crystal, space group, method, total magnetic moment per formula unit [μB]
HfGeS, "P4/nmm, No. 129", r2SCAN+rVV10, 0.00
lithium zirconium iodide Li2ZrI6, "R-3, No. 148", r2SCAN+rVV10, 0.00